Simulation summary

We ran r2SCAN on K2SnSe2O8 in R-3m, rhombohedral and found that its unit cell volume (hexagonal axes, 39 atoms) is 586.6 Å³ and its volume per atom is 15.04 Å³.

We ran r²SCAN+rVV10 on L12 titanium trialuminide and found that its cell volume is 61.65 Å³ and its number of atoms in the cell is 4.

We ran PBEsol on KCoCl3 in P63/mmc and found that its volume of the conventional unit cell is 228.8 Å³ and its number of formula units Z is 2.

We ran PBEsol on In4Sc in P21/m, monoclinic and found that its unit cell volume (10 atoms) is 227.8 Å³.